K2CrF4 (P21/c)
functional: r2SCAN+U+rVV10
unit cell volume (14 atoms): 226.5 Å³
volume per atom: 16.18 Å³

V$_{5}$C$_{3}$P$_{2}$ (#166)
functional: r²SCAN
unit cell volume (hexagonal axes, 30 atoms): 317.8 Å³

V$_{3}$Co$_{4}$Ge$_{2}$Si$_{2}$ (#71)
functional: HSE
volume of the conventional unit cell (Z = 2): 265.8 Å³

Hf$_{4}$NiGaN$_{2}$ (#187)
functional: PET-OMat-S (machine-learned potential)
unit cell volume: 119.8 Å³
number of formula units Z: 1

In2Al2NAs3 (Pmm2)
functional: r²SCAN
conventional cell volume: 173.2 Å³
number of formula units Z: 1

NbHfAl (#74)
functional: OFR2
unit cell volume: 222.5 Å³
number of atoms in the cell: 12

Mg6InSn (P4/mmm)
functional: SevenNet-0 (machine-learned potential)
unit-cell volume (Z = 1): 182.3 Å³
volume per atom: 22.79 Å³

Pt$_{4}$Zn$_{2}$Si (#123)
functional: r²SCAN
cell volume V (Z = 1): 103.5 Å³
volume per atom: 14.78 Å³

MnRuO$_{4}$ (#109)
functional: r2SCAN+U
unit cell volume: 239.3 Å³
number of atoms in the cell: 24

Mg$_{2}$Cu$_{6}$B (#225)
functional: r²SCAN
volume of the unit cell (Z = 4): 449.0 Å³
volume per atom: 12.47 Å³

PZT 50/50 (Pb$_{2}$ZrTiO$_{6}$) (#160)
functional: LDA
cell volume (hexagonal axes, 30 atoms): 388.9 Å³
volume per atom: 12.96 Å³

Rb$_{2}$AuBr (#123)
functional: PET-OMat-S (machine-learned potential)
volume of the conventional unit cell: 148.8 Å³
number of formula units Z: 1

PbSiO$_{4}$ (#82)
functional: PET-MAD-S 1.6 (machine-learned potential)
unit cell volume (12 atoms): 215.1 Å³

KNa$_{2}$LiO$_{2}$ (#107)
functional: r²SCAN
unit cell volume (12 atoms): 193.0 Å³
volume per atom: 16.08 Å³

Rb$_{5}$Cl$_{4}$I (#123)
functional: GGA-PBE
cell volume V: 397.9 Å³
number of atoms in the cell: 10

Cs2PbVBr6 (Fm-3m)
functional: r2SCAN+U+rVV10
unit cell volume: 1394 Å³
number of formula units Z: 4